Simulation summary

Ag2 Pb1 Se2 in I4/mmm, tetragonal by hybrid DFT (HSE06) => cell volume 232.8 Å³, number of formula units Z 2